compound; space group; functional; remark; result
VCoKS3; P21/m, #11; r2SCAN; -; "distance to the convex hull 43 meV per atom; E_coh per atom 4.25 eV/atom; density of states at the Fermi level 0.12 per eV per atom; unenhanced Sommerfeld coefficient γ 1.74 mJ/(mol K²); crystallographic density Dx 3.41 g/cm3"
Zn2Mg3Sr; P6/mmm, #191; r2SCAN; -; "distance to the convex hull 0.0 meV per atom; E_coh per atom 1.80 eV/atom; density of states at the Fermi level 0.44 per eV per atom; unenhanced Sommerfeld coefficient γ 6.24 mJ/(mol K²); crystallographic density Dx 3.42 g/cm3"
InAuMnTe3; Cmcm, #63; r2SCAN+rVV10; -; "distance to the convex hull 73 meV per atom; E_coh per atom 3.21 eV/atom; density of states at the Fermi level 0.31 per eV per atom; unenhanced Sommerfeld coefficient γ 4.44 mJ/(mol K²); crystallographic density Dx 7.87 g/cm3; formation energy with SOC -0.304 eV/atom"
BaZn2AlSi; Imm2; r2SCAN; -; "distance to the convex hull 27 meV per atom; E_coh per atom 2.97 eV/atom; density of states at the Fermi level 0.27 per eV per atom; unenhanced Sommerfeld coefficient γ 3.20 mJ/(mol K²); crystallographic density Dx 5.05 g/cm3"
Ba8Pt2Ag3; C2/m; r2SCAN; -; "distance to the convex hull 64 meV per atom; E_coh per atom 3.19 eV/atom; density of states at the Fermi level 0.68 per eV per atom; unenhanced Sommerfeld coefficient γ 20.7 mJ/(mol K²); crystallographic density Dx 5.13 g/cm3; formation energy with SOC -0.382 eV/atom"
CuIrLa2; P4/mmm, #123; r2SCAN; -; "distance to the convex hull 133 meV per atom; E_coh per atom 5.13 eV/atom; density of states at the Fermi level 0.70 per eV per atom; unenhanced Sommerfeld coefficient γ 6.60 mJ/(mol K²); crystallographic density Dx 9.30 g/cm3; formation energy with SOC -0.392 eV/atom"
Sc3Pd4Ag; R-3m; r2SCAN; -; "distance to the convex hull 20 meV per atom; E_coh per atom 4.70 eV/atom; density of states at the Fermi level 0.62 per eV per atom; unenhanced Sommerfeld coefficient γ 11.60 mJ/(mol K²); crystallographic density Dx 8.05 g/cm3"
InTiSe2; P-6m2; r2SCAN; -; "distance to the convex hull 88 meV per atom; E_coh per atom 3.97 eV/atom; density of states at the Fermi level 0.51 per eV per atom; unenhanced Sommerfeld coefficient γ 4.84 mJ/(mol K²); crystallographic density Dx 5.55 g/cm3"
ZnPd4; R-3m, #166; r2SCAN; -; "distance to the convex hull 77 meV per atom; E_coh per atom 3.79 eV/atom; density of states at the Fermi level 0.72 per eV per atom; unenhanced Sommerfeld coefficient γ 8.50 mJ/(mol K²); crystallographic density Dx 11.14 g/cm3"
PbPd2Ho2; P4/mbm, #127; r2SCAN; 4f levels left out; "distance to the convex hull 0.0 meV per atom; density of states at the Fermi level 0.53 per eV per atom; unenhanced Sommerfeld coefficient γ 6.25 mJ/(mol K²); crystallographic density Dx 11.37 g/cm3; formation energy with SOC -0.922 eV/atom"
Ta3Ga7; C2/m; r2SCAN; -; "distance to the convex hull 112 meV per atom; E_coh per atom 4.50 eV/atom; density of states at the Fermi level 0.31 per eV per atom; unenhanced Sommerfeld coefficient γ 7.4 mJ/(mol K²); crystallographic density Dx 10.83 g/cm3; formation energy with SOC -0.127 eV/atom"
Sc3Si2; P4/mbm, #127; r2SCAN; -; "distance to the convex hull 54 meV per atom; E_coh per atom 5.05 eV/atom; density of states at the Fermi level 0.75 per eV per atom; unenhanced Sommerfeld coefficient γ 8.85 mJ/(mol K²); crystallographic density Dx 3.27 g/cm3"
V12Au3Ge; Pmmm; r2SCAN; -; "distance to the convex hull 5 meV per atom; E_coh per atom 4.57 eV/atom; density of states at the Fermi level 0.89 per eV per atom; unenhanced Sommerfeld coefficient γ 33.6 mJ/(mol K²); crystallographic density Dx 9.24 g/cm3; formation energy with SOC -0.210 eV/atom"
AuCa2Ge2Si; Fmmm, #69; r2SCAN; -; "distance to the convex hull 5 meV per atom; E_coh per atom 4.01 eV/atom; density of states at the Fermi level 0.14 per eV per atom; unenhanced Sommerfeld coefficient γ 1.98 mJ/(mol K²); crystallographic density Dx 5.64 g/cm3; formation energy with SOC -0.686 eV/atom"
Ca2LaIr; Amm2; r2SCAN+rVV10; -; "distance to the convex hull 68 meV per atom; E_coh per atom 4.40 eV/atom; density of states at the Fermi level 0.49 per eV per atom; unenhanced Sommerfeld coefficient γ 4.60 mJ/(mol K²); crystallographic density Dx 5.19 g/cm3; formation energy with SOC -0.309 eV/atom"
Sn6Cu3La2; I4mm, #107; r2SCAN; -; "distance to the convex hull 21 meV per atom; E_coh per atom 3.98 eV/atom; density of states at the Fermi level 0.33 per eV per atom; unenhanced Sommerfeld coefficient γ 8.6 mJ/(mol K²); crystallographic density Dx 7.43 g/cm3; formation energy with SOC -0.425 eV/atom"